Calculated properties

With DFT (r2SCAN), we obtain for Zr₅Ge₂As₂ in Cmce, no. 64 an unscreened free-electron (Drude) plasma energy of 2.12 eV, a minimum unscreened ħω_p over polarizations of 1.80 eV, a first (lowest) plasmon energy of 18.15 eV, an αs (opaque sample) of 48 %, a daylight transmission at 10 nm thickness of 32 % and a spectral extent of optical hyperbolicity of 0.00 eV.
Calculations on CaZnGe in P63/mmc with PET-MAD-S 1.6 (machine-learned potential) (remark: without LO-TO splitting) yield a highest-frequency Γ mode without LO–TO splitting of 237 cm^-1.
Calculations on holes in Nd₂HgO₄ in C2/m, no. 12 with hybrid DFT (HSE06) yield a maximum PF/τ at 300 K of 15 ×10¹⁰ W/(m K² s), a maximum PF/τ at 600 K of 18 ×10¹⁰ W/(m K² s) and a maximum PF/τ at 900 K of 20 ×10¹⁰ W/(m K² s).
With DFT (r2SCAN), we obtain for Zr₅TiIr₆ in C2/m, no. 12 an interband imaginary permittivity ε″ at 3 eV of 19 and an interband imaginary permittivity ε″ at 5 eV of 16.
Calculations on RaAlSi4O3N5 in Cmc21 with DFT (r2SCAN) yield a volume of 13.1 A^3/atom.
Calculations on wolframite-type manganese molybdate in P2/c, no. 13 with r²SCAN+U yield a mean force-constant self-term for Mn of 135 N/m, a mean force-constant self-term for Mo of 671 N/m and a mean force-constant self-term for O of 227 N/m.
With r²SCAN+rVV10, we obtain for trigonal GeO₂(101̄0) with a tetragonal V₃B₂(100) overlayer (remark: this method failed a lab check: work of separation) an ideal work of separation (W_sep) of 4.00 J m⁻².
Calculations on tetragonal bismuth titanate with DFT (r2SCAN) yield a Bi 6s PDOS per atom integrated over occupied states of 1.8, a VBM-referenced center of mass of the occupied Bi 6s partial DOS of -9.27 eV, a Bi 6p PDOS per atom integrated over occupied states of 1.3, a VBM-referenced center of mass of the occupied Bi 6p partial DOS of -4.35 eV, a Ti 3d PDOS per atom integrated over occupied states of 2.0 and a VBM-referenced center of mass of the occupied Ti 3d partial DOS of -3.83 eV.
Calculations on the (10-11) surface of HfCrB4 in P6/mmm with DFT (r2SCAN) yield an electron work function of 4.30 eV.
Calculations on Y4Ag2ZnAl in R-3m with DFT (r2SCAN) yield a shear modulus of elasticity of 30.1 GPa, an elastic modulus (E) of 78.8 GPa, a Poisson's coefficient ν of 0.31, a ρ of 5.82 g/cc, a bulk modulus (K) of 68.9 GPa and a Ranganathan–Ostoja-Starzewski anisotropy index of 0.95.
Calculations on CaMoNiP₂ in I4̄m2, no. 119 with DFT (r2SCAN) yield a ΔHf of -0.81 eV/atom.
Calculations on Zn₂In₃ in P3̄m1, no. 164 with MACE-MPA-0 (machine-learned potential) (remark: doubtful: it relaxed to a cell whose proportions differ from the given one's by over 8%) yield a minimum optical phonon frequency ω_min at the Γ point (imaginary modes negative) of 42.75 cm^-1.
Calculations on a substitutional nitrogen impurity at the oxygen site in Ba₂InTaO₆ (barium indium tantalate) in Fm3̄m, no. 225 (growth conditions giving the lowest defect formation energy) with r²SCAN with HSE06 band edges yield a defect formation energy at the valence band maximum (q = +2) of -0.13 eV, a defect formation energy at the valence band maximum (q = +1) of 1.16 eV, a defect formation energy at the valence band maximum (q = 0) of 2.62 eV and a defect formation energy at the valence band maximum (q = -1) of 4.57 eV.
With DFT (r2SCAN), we obtain for La₃Pt₇Ga₄ in C2/m, no. 12 an interband imaginary permittivity ε″ at 3 eV of 14 and an interband imaginary permittivity ε″ at 5 eV of 7.6.
With BLYP, we obtain for NaScCdH₆ in P6̄, no. 174 a hole effective mass (harmonic mean over directions) of 2.411 m₀.
With r²SCAN with HSE06 band edges, we obtain for a substitutional lithium impurity at the strontium site in Sr₂TaN₃ in Cmc2₁, no. 36 (remark: further charges may be stable) an E(-1/0) - E_VBM of 0.74 eV and an E_CBM - E(-1/0) of 2.55 eV.